First-principles data

1. SrZnBiF (P4/nmm): HSE theoretical energy gap 0.46 eV
2. LuCrB₄ (Cmmm), (010) face, nonmagnetic calculation: r²SCAN+rVV10 WF 3.89 eV
3. Ag₂Cr₂AsS₆ (C2/m): HSE high-frequency relative permittivity 8.14, refractive index n 2.85, Δn 0.446, reflectivity below the band gap 0.231, electronic polarizability αe 37.9 Å³ per formula unit
4. Th4Si3S (I4/mmm), (100) surface: r²SCAN non-dissociative NH₃ adsorption energy with the r2SCAN functional -1.03 eV
5. Mg₁₅Ga (P6̄m2): r²SCAN interband part of Im ε(ω) at a photon energy of 3 eV 2.7, interband part of Im ε(ω) at a photon energy of 5 eV 0.51
6. amorphous Nb2O5, Ga on Nb's site: HSE (remark: this method failed its lab check; a learned potential made the glass; the carrier often lies away from the defect) CTL standard deviation across sites, (-2/-3), relative to E_VBM 0.09 eV, CTL standard deviation across sites, (-3/-4), relative to E_VBM 0.11 eV
7. Ca₂Sb (I4/mmm), (001) face, terminated by Ca over Sb: r²SCAN+rVV10 mean of the two principal surface stresses (tension positive) 0.9 N/m
8. FeGeN₂ (P6₃/mmc): GGA-PBEsol lowest Γ-point phonon frequency excluding acoustic modes (imaginary reported as negative) 66.70 1/cm
9. Mo₂Co₃Ir₃ (Pm): r²SCAN single-crystal elastic constant C44 127 GPa, single-crystal elastic constant C55 148 GPa, single-crystal elastic constant C66 118 GPa, single-crystal elastic constant C15 5.9 GPa, single-crystal elastic constant C25 23.1 GPa, single-crystal elastic constant C35 -30.7 GPa
10. MgTa₂O₆ (Pbcn), lithium at the magnesium position: DD-RSH-CAM (remark: further charges may be stable) trap level Et − Ev (0/-) 1.86 eV, trap depth Ec − Et (0/-) 5.27 eV
11. Ba3Rh2Hg2 (C2/m): r²SCAN electric field gradient Vzz at Rh -6.07 ×10²¹ V/m², η of the EFG at Rh 0.21
12. MoCrIr2 (I4/mmm): r²SCAN magnetic moment 0.00 μ_B/atom
13. Ni₄GeVO₈ (I4̄m2): HSE theoretical minimum vertical gap between the valence and conduction bands 2.76 eV
14. CdS (P4₂/mnm), uniaxial [110] strain of -1.2%: GGA-PBEsol E(ε) − E(0) 0.487 meV per atom, applied uniaxial stress (σ > 0 for tension) -0.494 GPa
15. ScCuGa2 (Cmcm): r²SCAN electron occupation of the 3d subshell per scandium atom 1.8, occupied Sc 3d band center relative to the Fermi level -1.95 eV, electron occupation of the 3d subshell per copper atom 9.7, occupied Cu 3d band center relative to the Fermi level -3.74 eV, electron occupation of the 4s subshell per gallium atom 1.1, occupied Ga 4s band center relative to the Fermi level -7.02 eV
16. AsP2O7 (P1): r²SCAN (remark: signs depend on the cell's orientation) d11 coefficient 2.4 pC/N, d12 coefficient 5.3 pC/N, d13 coefficient -1.2 pC/N, d14 coefficient -6.6 pC/N, d15 coefficient 10.8 pC/N, d16 coefficient 16.6 pC/N